Task: estimate the DFT (r2SCAN) result for La3RuAl [P-1, #2].
Answer: energy width ΔE of the hyperbolic window 0.00 eV and mean interband ε″ (800–2500 nm) 43

Task: estimate the DFT (r2SCAN) result for Zr7Bi2 [P-62m, #189].
Answer: energy width ΔE of the hyperbolic window 0.00 eV and mean interband ε″ (800–2500 nm) 45

Task: estimate the DFT (r2SCAN) result for Ca6MgGa5 [Cmmm, #65].
Answer: energy width ΔE of the hyperbolic window 0.00 eV and mean interband ε″ (800–2500 nm) 19

Q: What does DFT (r2SCAN) give for Sc4Zr [I4/m, #87]?
A: The energy width ΔE of the hyperbolic window is 0.00 eV and the mean interband ε″ (800–2500 nm) is 38.

Q: What does r2SCAN+rVV10 give for BaSr3Pt [I4mm, #107]?
A: The energy width ΔE of the hyperbolic window is 0.00 eV and the mean interband ε″ (800–2500 nm) is 31.

Q: What does DFT (r2SCAN) give for LaMgIrO6 [P312, #149]?
A: The energy width ΔE of the hyperbolic window is 0.00 eV and the mean interband ε″ (800–2500 nm) is 2.1.

Task: estimate the DFT (r2SCAN) result for LaCu5Ga7 [Imm2, #44].
Answer: energy width ΔE of the hyperbolic window 0.00 eV and mean interband ε″ (800–2500 nm) 48

Task: estimate the DFT (r2SCAN) result for Ru3RhAl4 [I4/mmm, #139].
Answer: energy width ΔE of the hyperbolic window 0.00 eV and mean interband ε″ (800–2500 nm) 10